With r2SCAN meta-GGA, we obtain for Mo₃WN₄ (P6̄m2) (+1.6% strain along the [112̄0] axis, no transverse cell relaxation) a density of states within about 0.2 eV of the Fermi level of 0.517 states/eV per atom, an energy relative to the unstrained cell of 4.999 meV/atom and a uniaxial stress, positive in tension of 9.638 GPa.

With r2SCAN meta-GGA, we obtain for Be₂Sn₂As₃P (C2) (600 K) a frequency below which heat is carried (50%) of 47 cm-1 and a frequency below which heat is carried (90%) of 91 cm-1.

With r2SCAN meta-GGA, we obtain for Mn₂AlC (P6₃/mmc) a volume of 11.3 Å³ per atom.

Calculations on C₇H₃NO₄Pb (P2₁/c) with r2SCAN+rVV10 yield a layer electron affinity of 2.33 eV, a layer thickness between outermost nuclei of 11.11 Å, a layer spacing in the crystal of 11.53 Å and a shortest contact between layers of 2.40 Å.

With HSE06 hybrid DFT, we obtain for AgBiVO₅ (C2/c) a calculated band gap of 0.00 eV.

Calculations on Ta₂RhAu (Pmmm) with r2SCAN meta-GGA yield a colour CIELAB (L*) of 81, a colour CIELAB (a*) of -1, a colour CIELAB (b*) of 7 and a colour CIELAB (C*) of 7.

With HSE06 + SOC, we obtain for holes in LiAsSe2 (Cc) a Seebeck coefficient at 600 K (doping 1e+18 per cm³) of 666 μV/K, a Seebeck coefficient at 600 K (doping 1e+19 per cm³) of 468 μV/K, a Seebeck coefficient at 600 K (doping 1e+20 per cm³) of 275 μV/K and a Seebeck coefficient at 600 K (doping 1e+21 per cm³) of 108 μV/K.

Calculations on beta-yttrium fluoride with r2SCAN + SOC yield a r2SCAN gap with the coupling of 8.67 eV.

Calculations on SnGe3 (P-4m2) (-0.5% biaxial strain in the (001) plane) with DFT-LDA yield a volume of 25.4 Å³ per atom.

With r2SCAN meta-GGA, we obtain for YRu2Ge2 (I4/mmm) a nearest neighbours (Ru–Ge) of 2.42 Å and a nearest neighbours (Y–Ru) of 3.24 Å.

With r2SCAN+rVV10, we obtain for Sr2Sb2S5 (P21/c) a shear modulus of 16.2 GPa, a Young's modulus of 41.3 GPa, a Poisson ratio of 0.28, a density of 3.82 g/cm³, a hydrostatic bulk modulus of 30.3 GPa and a universal anisotropy index of 0.87.

Calculations on W₄Mn (I4/m) with r2SCAN meta-GGA yield a mean Bader basin volume (W) of 16.3 Å³ and a mean Bader basin volume (Mn) of 11.6 Å³.